First-principles data

At the BEEF-vdW level, RhIn2 [Fm-3m] shows a volume of the unit cell of 267.4 Å³, a number of atoms in the cell of 12 and a volume per atom of 22.28 Å³.

At the HISS+SOC level, Cu2CdSnSTe3 [Cm] shows a volume of the unit cell (16 atoms) of 443.1 Å³ and a volume per atom of 27.69 Å³.

At the GGA-PBEsol level, Th2AsPTe2 [P-4m2] shows a volume of the unit cell of 155.8 Å³, a number of atoms in the cell of 6 and a volume per atom of 25.96 Å³.

At the rev-vdW-DF2 level, WMoTe4 [P-3m1] shows a volume of the unit cell of 307.8 Å³ and a number of formula units Z of 2.

At the r²SCAN level, Au8Ga3Sn2 [C2/m] shows a volume of the unit cell of 536.8 Å³ and a number of atoms in the cell of 26.

At the SevenNet-l3i5 (machine-learned potential) level, Zn2Y6Ga3Si [I4mm] shows a volume of the unit cell of 544.6 Å³ and a number of atoms in the cell of 24.

According to rVV10, As2OS2 [Cmc21] has a volume of the unit cell of 408.1 Å³ and a number of atoms in the cell of 20.

At the PET-OMAD-S (machine-learned potential) level, Rh3In4 [Cmmm] shows a volume of the unit cell of 253.6 Å³, a number of atoms in the cell of 14 and a volume per atom of 18.11 Å³.

According to MACE-MPA-0 (machine-learned potential), VHI [P6_3/mmc] has a volume of the unit cell of 141.5 Å³ and a number of formula units Z of 2.

At the SevenNet-l3i5 (machine-learned potential) level, IrO2 [P42/mnm] shows a volume of the unit cell (Z = 2) of 65.89 Å³ and a volume per atom of 10.98 Å³.

At the r2SCAN+rVV10 level, cubic CdSe [F-43m] shows a volume of the unit cell of 227.2 Å³ and a number of formula units Z of 4.

According to r²SCAN, zinc-blende MgSe has a volume of the unit cell (Z = 4) of 209.4 Å³.

At the MACE-MPA-0+D3(BJ) (machine-learned potential) level, Ge2CO2 [I-4m2] shows a volume of the unit cell (10 atoms) of 124.4 Å³ and a volume per atom of 12.44 Å³.

According to PET-OMat-S (machine-learned potential), ZrSn2PtSe8 [C2/m] has a volume of the unit cell (Z = 2) of 641.0 Å³.

At the MACE-MPA-0 (machine-learned potential) level, Ni7Au [Fm-3m] shows a volume of the unit cell (Z = 4) of 378.3 Å³ and a volume per atom of 11.82 Å³.

At the GGA-PBE level, GaAlNSb [P3m1] shows a volume of the unit cell of 144.8 Å³ and a number of atoms in the cell of 8.

According to r2SCAN+rVV10, Sr2PtGaGe2 [P-6m2] has a volume of the unit cell (12 atoms) of 292.3 Å³.

At the GGA-PBE level, ScMn6GaSn5 [P-6m2] shows a volume of the unit cell (13 atoms) of 221.4 Å³.

At the GGA-PBEsol level, LaPdGa2Ge [C2] (remark: doubtful: it relaxed to a cell whose proportions differ from the given one's by over 8%) shows a volume of the unit cell (10 atoms) of 191.5 Å³.

According to r2SCAN+D3(BJ)-ATM, InGa2As3 [C2] has a volume of the unit cell of 582.1 Å³ and a number of formula units Z of 4.

According to GGA-PBEsol, Ti2AlGaO6 [R3] has a volume of the unit cell (hexagonal axes) of 295.3 Å³ and a number of atoms in the cell of 30.

According to r²SCAN, CaIn3 [I4/mmm] has a volume of the unit cell of 209.9 Å³, a number of formula units Z of 2 and a volume per atom of 26.24 Å³.

At the WC level, TaNb2Ru6Pt3 [C2/m] shows a volume of the unit cell (24 atoms) of 352.1 Å³ and a volume per atom of 14.67 Å³.

According to r²SCAN, Mg2Au6Sn [C2/m] has a volume of the unit cell (Z = 2) of 325.8 Å³.